DFT results

Mg2CdSeS2 (Cmc21) | HSE06 | volume of the unit cell 592.6 Å³ | number of atoms in the cell 24